[PET-MAD-S 1.6+D3(BJ) (machine-learned potential)] Ga4TeSe2S [R3m, no. 160]: volume of the conventional unit cell (hexagonal axes) = 597.9 Å³, number of formula units Z = 3, volume per atom = 24.91 Å³
[rSCAN] rock salt InP [Fm-3m, no. 225]: volume of the unit cell (Z = 4) = 165.2 Å³, volume per atom = 20.65 Å³
[GGA-PBEsol] TaVN [P3m1, no. 156]: unit cell volume = 35.42 Å³, number of atoms in the cell = 3
[r²SCAN] Zr4C2AsS [P-6m2]: unit cell volume = 128.0 Å³, number of atoms in the cell = 8
[r2SCAN+rVV10] Ba2MgGe2O7 [P-421m]: unit cell volume = 386.4 Å³, number of atoms in the cell = 24, volume per atom = 16.10 Å³
[r²SCAN] YZrNO2 [I2_12_12_1, no. 24]: cell volume (Z = 4) = 266.8 Å³
[PET-OMat-S (machine-learned potential)] Lu2O3 [P-3m1, no. 164]: unit cell volume = 63.32 Å³, number of formula units Z = 1
[HSE06] ScIn2YN4 [Pmm2, no. 25]: volume of the unit cell (Z = 1) = 126.6 Å³
[BEEF-vdW] SrSi [R-3m]: volume of the conventional unit cell (hexagonal axes, 12 atoms) = 366.9 Å³, volume per atom = 30.58 Å³
[MACE-MPA-0 (machine-learned potential)] Al2PSb [Cm, no. 8]: volume of the unit cell = 395.1 Å³, number of formula units Z = 4
[r²SCAN] Ti10O13 [C2/m, no. 12]: conventional cell volume = 458.2 Å³, number of formula units Z = 2
[PET-MAD-S 1.6 (machine-learned potential)] Al2AsSb [P3m1]: volume of the conventional unit cell (4 atoms) = 104.8 Å³
[GGA-PBEsol] Lu3NiGa2Ge3 [P-62m, no. 189]: volume of the unit cell (9 atoms) = 161.9 Å³, volume per atom = 17.99 Å³
[r²SCAN] TiAl5 [Cmmm]: conventional cell volume (12 atoms) = 189.4 Å³
[r²SCAN] Ba2AlTaO6 [Fm-3m]: conventional cell volume = 507.0 Å³, number of formula units Z = 4, volume per atom = 12.67 Å³
[r²SCAN] Zn4CoMnGe3Te9 [Cm, no. 8]: unit-cell volume = 1029 Å³, number of formula units Z = 2
[HSE06+D3] Cu2BeSiTe4 [I-42m, no. 121]: conventional cell volume (Z = 2) = 382.7 Å³
[TPSS] MgTaPt2 [P4/mmm, no. 123]: unit cell volume = 63.95 Å³, number of atoms in the cell = 4, volume per atom = 15.99 Å³
[GGA-PBEsol] NdRuSi3 [I4mm]: unit cell volume = 170.3 Å³, number of formula units Z = 2
[BLYP] Pb4Ge3Sn [P3m1, no. 156]: unit cell volume (8 atoms) = 303.3 Å³, volume per atom = 37.92 Å³
[r2SCAN+D3(BJ)-ATM] Hf2SnS4Se2 [P-3m1, no. 164]: unit-cell volume (Z = 1) = 215.4 Å³, volume per atom = 23.93 Å³
[M06-SX] chalcopyrite ZnSnN2: conventional cell volume (Z = 4) = 213.5 Å³, volume per atom = 13.34 Å³
[r²SCAN] Cs4(CN)Br3 [Aem2]: unit cell volume (Z = 4) = 1281 Å³
[HISS] Nb2GaSb3 [P-4m2, no. 115]: cell volume = 119.3 Å³, number of atoms in the cell = 6
[r²SCAN] NbFeB [Pnma, no. 62]: unit cell volume (12 atoms) = 135.1 Å³
[GGA-PBEsol] TiSiC [I-4m2, no. 119]: volume of the unit cell = 138.5 Å³, number of formula units Z = 4
[HSE06] MgAl2GeO6 [Imma, no. 74]: cell volume (80 atoms) = 771.2 Å³
[TPSS] cubic perovskite SrHfO3: unit cell volume (Z = 1) = 70.25 Å³, volume per atom = 14.05 Å³
[LDA] Mo3Zr2N5 [R-3m, no. 166]: unit cell volume (hexagonal axes) = 313.0 Å³, number of atoms in the cell = 30
[HSE06] SrInN [P4/nmm, no. 129]: conventional cell volume = 124.8 Å³, number of formula units Z = 2
[PET-OMat (a learned potential that was trained on PBE), at its own relaxed structure and not DFT's] C14 GdRu2: conventional cell volume (12 atoms) = 216.6 Å³
[r2SCAN+rVV10] chalcopyrite BeSnAs2 [I-42d, no. 122]: cell volume V = 352.0 Å³, number of formula units Z = 4, volume per atom = 22.00 Å³